- hexagonal strontium hexaferrite (SrFe12O19) [P63/mmc]: r²SCAN0 unit cell volume 681.0 Å³, number of formula units Z 2, volume per atom 10.64 Å³
- orthorhombic MgScInAl [Pmmm]: OFR2 volume of the conventional unit cell (4 atoms) 79.19 Å³
- tetragonal YCmV2O8 [I-4m2]: r2SCAN volume of the conventional unit cell 330.5 Å³, number of atoms in the cell 24, volume per atom 13.77 Å³
- orthorhombic Ti2WNi [Immm]: r²SCAN+rVV10 cell volume 115.1 Å³, number of formula units Z 2, volume per atom 14.38 Å³
- Mo2ZrCN2 [P3m1]: PBEsol unit cell volume (6 atoms) 63.88 Å³
- Mg3SbAs [C2/m]: r²SCAN+rVV10 cell volume V 535.0 Å³, number of atoms in the cell 20
- tetragonal Ba3Hf2Se7 [I4/mmm]: PET-OMat-S (machine-learned potential) volume of the conventional unit cell (24 atoms) 731.6 Å³
- rhombohedral MgLu2IrO6 [R-3]: PBEsol unit cell volume (hexagonal axes, Z = 3) 347.8 Å³
- hexagonal Pd6Si2Ge [P-6]: PET-OMat-S (machine-learned potential) cell volume V 132.6 Å³, number of atoms in the cell 9
- Hf3PtS3Se5 [P3m1]: PBE+D3(BJ) unit cell volume (12 atoms) 269.9 Å³
- rhombohedral TlScIn2Cl6 [R-3]: r²SCAN+rVV10 unit cell volume (hexagonal axes) 877.2 Å³, number of formula units Z 3, volume per atom 29.24 Å³
- tetragonal LuOBiS2 [P4/nmm]: PBE+D3(BJ) conventional cell volume 206.7 Å³, number of formula units Z 2, volume per atom 20.67 Å³
- tetragonal LiAgB2Se4 [I-4]: MACE-MPA-0 (machine-learned potential) volume of the unit cell 301.4 Å³, number of atoms in the cell 16
- monoclinic Fe3Co2Ni [P2/m]: MACE-MPA-0 (machine-learned potential) unit cell volume (Z = 2) 140.4 Å³
- monoclinic MgHgSe2 [Cm]: PBEsol volume of the unit cell 440.0 Å³, number of formula units Z 4
- rutile HfO2 [P42/mnm]: PBEsol conventional cell volume 74.02 Å³, number of formula units Z 2